Calculated properties

- C17H15ClO3S (P-1): r2SCAN+rVV10 volume of the conventional unit cell 711.9 Å³, number of atoms in the cell 74
- CaBi₂ZrO₆ (R-3): MACE-MPA-0 (machine-learned potential) volume of the conventional unit cell (hexagonal axes, 30 atoms) 477.4 Å³
- MgPtPdSi (F-43m): r2SCAN+SOC volume of the conventional unit cell 230.3 Å³, number of atoms in the cell 16
- BeGaI3 (Ama2): r2SCAN+rVV10 volume of the conventional unit cell (20 atoms) 692.8 Å³
- HfTiVS₆ (P3m1): r2SCAN+D3(BJ) volume of the conventional unit cell 176.0 Å³, number of formula units Z 1
- NiAgCu₂Al₆ (P3m1): EAM (force field) volume of the conventional unit cell (Z = 1) 165.6 Å³
- Ta₄Nb₄MnFe (Cmmm): PBEsol volume of the conventional unit cell (Z = 2) 320.2 Å³
- NbTe₄ (P4/mcc): optPBE-vdW volume of the conventional unit cell 307.4 Å³, number of formula units Z 2
- Na2Cu2TeO6 (C2/m): PET-OMat-S (machine-learned potential) volume of the conventional unit cell (22 atoms) 284.0 Å³
- L12 Mg₃Sn: PBEsol volume of the conventional unit cell 87.81 Å³, number of formula units Z 1
- InGaAlBAs₄ (I-4): PBEsol volume of the conventional unit cell 339.9 Å³, number of atoms in the cell 16
- CsRbBa₃IrTa₃O₁₃ (Cmcm): r2SCAN+rVV10 volume of the conventional unit cell 1265 Å³, number of formula units Z 4
- CrFeCu4Ge2 (R-3m): PBEsol volume of the conventional unit cell (hexagonal axes, 24 atoms) 304.2 Å³, volume per atom 12.67 Å³
- CaYLi₂Pb₂ (C2/m): PET-OMat-S (machine-learned potential) volume of the conventional unit cell 305.1 Å³, number of atoms in the cell 12, volume per atom 25.42 Å³
- Pt3Cu5 (Cmmm): r²SCAN volume of the conventional unit cell (16 atoms) 208.4 Å³
- ordered GaTe₀.₅S₀.₅ (P2/m): rev-vdW-DF2 volume of the conventional unit cell (8 atoms) 210.7 Å³
- Ba₂AlNbO₆ (Fm-3m): PBEsol volume of the conventional unit cell (40 atoms) 499.4 Å³, volume per atom 12.49 Å³
- BaLa₂ZnO₅ (I4/mcm): PBE volume of the conventional unit cell 563.4 Å³, number of atoms in the cell 36
- Cd₅Cu (P-3m1): HSE06 volume of the conventional unit cell 121.9 Å³, number of atoms in the cell 6
- fluorite-type SnO₂: PBEsol volume of the conventional unit cell (12 atoms) 131.9 Å³, volume per atom 10.99 Å³
- VWMo₂Si₈ (P4/mmm): rev-vdW-DF2 volume of the conventional unit cell (12 atoms) 160.5 Å³
- Li₂ZnSiSe₂Te₂ (C2): HSE06 volume of the conventional unit cell 407.1 Å³, number of formula units Z 2
- Mg₃Hf₃NiPd₅ (Cmm2): PET-MAD-S 1.6 (machine-learned potential) volume of the conventional unit cell 413.0 Å³, number of formula units Z 2
- Sn₂SiGeO₈ (Pmmm): rigid-ion Morse (force field) volume of the conventional unit cell 125.0 Å³, number of formula units Z 1